According to GGA-PBEsol, cubic InMgF3 (Pm-3m, #221) has an elastic stiffness coefficient c44 of 38.82 GPa, a polycrystalline Poisson's ratio ν (Hill average) of 0.294, an isotropic aggregate V_P of 5.067 km/s, a transverse sound velocity v_t of the polycrystalline aggregate of 2.736 km/s and an elastic-constant Debye temperature T_D of 382.6 K. According to r²SCAN, hexagonal Ba3SrRe2O9 (P63/m, #176) has an n-type DOS effective mass of 6.7 m0, an effective conduction band density of states (300 K) of 4.4e+20 cm^-3, a gap to the next-higher conduction band in the same spin channel of 0.00 eV, an effective mass of a hole (m*_h) of 2.9 m0, a m_h* (DOS) of 3.7 m0 and an effective density of states for holes at room temperature of 1.8e+20 cm^-3.